DFT results

## Cu$_{2}$Ni$_{4}$Y$_{3}$ (C2/m, no. 12)
r2SCAN results
modulus of rigidity: 34.7 GPa
Young's modulus of elasticity: 93.9 GPa
Poisson's ratio ν: 0.35
density: 6.85 g cm⁻³
inverse volume compressibility: 106 GPa
universal anisotropy index A^U: 0.81

## Ni$_{2}$Ti$_{4}$Zr (Cmmm, no. 65)
r2SCAN results
modulus of rigidity: 42.2 GPa
Young's modulus of elasticity: 115 GPa
Poisson's ratio ν: 0.36
density: 5.82 g cm⁻³
inverse volume compressibility: 135 GPa
universal anisotropy index A^U: 0.32